Simulation summary

GFN1-xTB (tight binding) predicts that rhombohedral Al5P3As2 (space group R3m, No. 160) has a unit cell volume (hexagonal axes) of 644.7 Å³ and a number of formula units Z of 3.

r²SCAN gives triclinic InSb2Se (space group P-1, No. 2) a volume of the unit cell (8 atoms) of 278.0 Å³ and a volume per atom of 34.75 Å³.

GGA-PBE gives rhombohedral CoSn(BO3)2 (space group R-3, No. 148) a volume of the unit cell (hexagonal axes, Z = 3) of 297.9 Å³.

GGA-PBEsol gives trigonal InAl2Sb3 (space group P3m1, No. 156) a cell volume V (Z = 1) of 186.1 Å³.

GGA-PBEsol predicts that rhombohedral MoAgCl6 (space group R-3, No. 148) has a cell volume V (hexagonal axes, Z = 3) of 543.1 Å³.

r²SCAN gives Fe5AlSi2 (space group R-3m) a cell volume (hexagonal axes, Z = 3) of 257.0 Å³.

r2SCAN+D3(BJ) gives V2W3C5 (space group Amm2) a volume of the unit cell of 197.1 Å³, a number of atoms in the cell of 20 and a volume per atom of 9.855 Å³.

GGA-PBEsol gives tetragonal Mg2Y3 (space group P4/mmm, No. 123) a cell volume V (Z = 2) of 274.8 Å³.

r2SCAN+rVV10 gives cubic KBaBi (space group F-43m, No. 216) a conventional cell volume of 574.9 Å³ and a number of atoms in the cell of 12.

r2SCAN+rVV10 gives monoclinic In7AlSe20 (space group Cm, No. 8) a volume of the unit cell of 1534 Å³ and a number of formula units Z of 2.

r²SCAN gives monoclinic Pb3SnTeSSe2 (space group C2/m, No. 12) a unit cell volume of 944.5 Å³, a number of atoms in the cell of 32 and a volume per atom of 29.52 Å³.

r2SCAN+U gives Ba2CoSi2O7 (space group C2/c) a cell volume V (48 atoms) of 718.6 Å³.

SCAN gives trigonal potassium dichloroargentate(I) (space group P-3m1, No. 164) a cell volume (Z = 1) of 100.6 Å³ and a volume per atom of 25.16 Å³.

SevenNet-0+D3(BJ) (machine-learned potential) predicts that monoclinic Sb4SeS3I4 (space group Pm, No. 6) has a cell volume (Z = 1) of 354.3 Å³.

PET-OMAD-S+D3(BJ) (machine-learned potential) predicts that PbZrO3 (space group Amm2) has a unit cell volume of 141.3 Å³ and a number of atoms in the cell of 10.

DFT-LDA gives Y2MgP2Br2 (space group R3m) a unit cell volume (hexagonal axes) of 1141 Å³ and a number of formula units Z of 6.

DFT-LDA predicts that rock-salt CaO (space group Fm-3m) has a cell volume V of 105.9 Å³ and a number of formula units Z of 4.

r²SCAN predicts that orthorhombic Sc4Ru3Rh (space group Fmmm, No. 69) has a cell volume V of 524.7 Å³, a number of formula units Z of 4 and a volume per atom of 16.40 Å³.

PET-OMat-S (machine-learned potential) gives Y2ScGaN4 (space group R-3m) a unit cell volume (hexagonal axes, 24 atoms) of 304.0 Å³.

r²SCAN gives cubic Co7Ge (space group Pm-3, No. 200) a cell volume (Z = 1) of 90.24 Å³.

HISS+SOC predicts that SrLaF5 (space group C2/c) has a unit cell volume (28 atoms) of 426.0 Å³.

r²SCAN predicts that CaAlTaO5 (space group P21/c) has a unit cell volume of 402.9 Å³ and a number of atoms in the cell of 32.

DFT-LDA gives δ-vanadium(III) nitride a unit cell volume of 66.15 Å³ and a number of atoms in the cell of 8.

r2SCAN+D3(BJ) predicts that rhombohedral ZrSn3Te8 (space group R-3m, No. 166) has a conventional cell volume (hexagonal axes) of 1157 Å³ and a number of formula units Z of 3.